Computed values

KLaP2S6 [P21] was studied in r2SCAN, where its cell volume (Z = 2) equals 502.4 Å³ and its volume per atom equals 25.12 Å³. ordered Cd0.5Hg0.5Te [P3m1] was studied in PBEsol, where its unit cell volume (4 atoms) equals 138.4 Å³. CsBC [P63/mmc] was studied in r2SCAN+D3(BJ), where its volume of the unit cell (6 atoms) equals 89.92 Å³. Within PET-OMAD-S (machine-learned potential), half-Heusler yttrium platinum antimonide is found to have a unit cell volume of 278.8 Å³, a number of atoms in the cell of 12 and a volume per atom of 23.24 Å³. Na3O(NO2) [P-421m] was studied in r2SCAN, where its conventional cell volume (14 atoms) equals 186.9 Å³. Within PBE, CeRhIn [P-62m] is found to have a cell volume V of 199.7 Å³, a number of formula units Z of 3 and a volume per atom of 22.19 Å³. Y3NF6 [Fd-3m] was studied in r2SCAN, where its unit cell volume (Z = 8) equals 1084 Å³ and its volume per atom equals 13.55 Å³. AgCd2GaSe4 [I-42m] was studied in BEEF-vdW, where its unit cell volume (Z = 2) equals 455.6 Å³. Pd4Al3Ga3 intermetallic [P2/c] was studied in PET-OMAD-S (machine-learned potential), where its unit-cell volume equals 317.7 Å³, its number of formula units Z equals 2 and its volume per atom equals 15.88 Å³. BaH2 [P63/mmc] was studied in r2SCAN+rVV10, where its cell volume V (6 atoms) equals 100.1 Å³. A15 Mo3Ga was studied in r2SCAN, where its conventional cell volume equals 121.0 Å³, its number of formula units Z equals 2 and its volume per atom equals 15.12 Å³. Sn2SiSe3S [Cm] was studied in PET-OMat-S (machine-learned potential), where its unit cell volume (Z = 2) equals 437.7 Å³. Within r2SCAN, Pb2LaCu3O7 [Pmmm] is found to have a unit cell volume (Z = 1) of 171.7 Å³. Within HSE06+D3, carbon dioxide-III [Cmce] (remark: doubtful: two programs disagree under rVV10) is found to have a unit-cell volume of 182.1 Å³ and a number of formula units Z of 4. Cr2NiSi6 (chromium nickel silicide) [C222] was studied in PBE, where its conventional cell volume (Z = 2) equals 218.9 Å³ and its volume per atom equals 12.16 Å³. Cu3AuSn [P213] was studied in r2SCAN, where its conventional cell volume equals 313.2 Å³ and its number of atoms in the cell equals 20. Sc3AlGa4S12 (scandium aluminum gallium sulfide) [R3] was studied in PBE, where its volume of the conventional unit cell (hexagonal axes) equals 1187 Å³ and its number of atoms in the cell equals 60. Within EAM (force field), Au7Cu3 intermetallic [C2] is found to have a unit cell volume of 311.9 Å³ and a number of atoms in the cell of 20. Within MACE-MPA-0 (machine-learned potential), SrCd intermetallic [R-3m] is found to have a volume of the unit cell (hexagonal axes) of 236.3 Å³ and a number of atoms in the cell of 6. Al3InGa2P2Sb4 [C2] was studied in LDA, where its conventional cell volume equals 622.4 Å³, its number of atoms in the cell equals 24 and its volume per atom equals 25.93 Å³. Within r2SCAN, BaAu5 intermetallic [P6/mmm] is found to have a unit-cell volume (6 atoms) of 134.2 Å³. Within HSE06, NaYCrTcO6 [P21] is found to have a unit cell volume (20 atoms) of 218.8 Å³. Within r2SCAN+U, Cr(SO4)F [P4/n] is found to have a unit cell volume (14 atoms) of 149.5 Å³. TaTiW2 intermetallic [Pmmm] was studied in PET-MAD-S 1.6 (machine-learned potential), where its cell volume V (4 atoms) equals 65.89 Å³. Ni3PdAg intermetallic [C2/c] was studied in HSE06, where its unit cell volume equals 278.5 Å³ and its number of formula units Z equals 4. SrTa2O6 [Pnma] was studied in HSE06+D3, where its volume of the unit cell (36 atoms) equals 462.6 Å³. Within r2SCAN+SOC, MgZrZn intermetallic [P4/nmm] is found to have a volume of the unit cell of 116.9 Å³ and a number of formula units Z of 2. Within r2SCAN, Rh3B (rhodium boride) [Pnma] is found to have a unit cell volume (16 atoms) of 190.2 Å³. Within r2SCAN+U+rVV10, (VO)2(PO4)2·H2O [P-1] is found to have a volume of the unit cell of 416.8 Å³ and a number of formula units Z of 2. Within PW91, In2Ga3As5 [R3m] is found to have a conventional cell volume (hexagonal axes) of 795.3 Å³ and a number of atoms in the cell of 30. CrCoSi2 [P21] was studied in r2SCAN, where its cell volume V equals 90.40 Å³ and its number of formula units Z equals 2. W2In2PC [Amm2] was studied in LDA, where its unit-cell volume equals 196.0 Å³, its number of formula units Z equals 2 and its volume per atom equals 16.33 Å³.